First-principles data

Q: What does r2SCAN+U give for tetragonal manganese ferrite (#122)?
A: The magnetisation with non-collinear order allowed is 0.25 T and the net magnetization per magnetic atom after relaxation of the spin directions is 0.64 μB.